Calculated properties

ZnMn2CrN (space group P4/mmm, No. 123)
functional: DFT (r2SCAN)
magnitude of the Mn quadrupole coupling constant: 49.6 MHz
highest ν_NQR(Mn): 14.6 MHz
main component V_zz of the EFG tensor at Zn: 2.34 ×10²¹ V/m²
Zn-site field-gradient asymmetry parameter: 0.00
magnitude of the Zn quadrupole coupling constant: 6.91 MHz
highest ν_NQR(Zn): 2.07 MHz

Ga4Ag2Mg (space group Imm2, No. 44)
functional: DFT (r2SCAN)
magnitude of the Ga quadrupole coupling constant: 13.5 MHz
highest ν_NQR(Ga): 6.92 MHz

Bi4Ti (space group P4/mcc, No. 124)
functional: r2SCAN+rVV10
magnitude of the Bi quadrupole coupling constant: 735 MHz
highest ν_NQR(Bi): 120 MHz

Sn3CaBa (space group P42/mmc, No. 131)
functional: DFT (r2SCAN)
magnitude of the Ca quadrupole coupling constant: 2.02 MHz
highest ν_NQR(Ca): 0.433 MHz

IrRuCo (space group Imm2, No. 44)
functional: DFT (r2SCAN)
magnitude of the Ru quadrupole coupling constant: 14.4 MHz
highest ν_NQR(Ru): 4.28 MHz

ZrCe3Rb3Se8 (space group R-3m, No. 166)
functional: r2SCAN+rVV10
magnitude of the Zr quadrupole coupling constant: 2.21 MHz
highest ν_NQR(Zr): 0.662 MHz

Sc5NS4 (space group I4/m, No. 87)
functional: DFT (r2SCAN)
magnitude of the S quadrupole coupling constant: 1.95 MHz
highest ν_NQR(S): 1.02 MHz

Pd2BaSbP (space group I4/mmm, No. 139)
functional: DFT (r2SCAN)
magnitude of the Sb quadrupole coupling constant: 214 MHz
highest ν_NQR(Sb): 64.1 MHz
main component V_zz of the EFG tensor at P: -5.90 ×10²¹ V/m²
P-site field-gradient asymmetry parameter: 0.00